First-principles data

SiGe [Fmmm], -0.5% biaxial strain in the (001) plane; PBEsol on HSE06 bands+SOC; isotropic average of the electron mobility at T = 300 K: 6157 cm²/Vs; μ_n (∥ strain plane, avg., 300 K): 5256 cm²/Vs; mobility of electrons along the normal to the strained plane at T = 300 K: 7958 cm²/Vs; directionally averaged hole mobility at 300 K: 1392 cm²/Vs; ⟨μ_h⟩ in the strained plane (300 K): 1628 cm²/Vs; hole mobility perpendicular to the strained plane at 300 K: 920.5 cm²/Vs
CsBeAs [No. 187]; PBEsol on HSE06 bands+SOC; isotropic average of the electron mobility at T = 300 K: 88.74 cm²/Vs; basal-plane electron mobility at 300 K: 100.5 cm²/Vs; μ_e along c at 300 K: 65.23 cm²/Vs; directionally averaged hole mobility at 300 K: 49.44 cm²/Vs; hole mobility in the ab plane at 300 K: 72.96 cm²/Vs; c-axis μ_p at 300 K: 2.391 cm²/Vs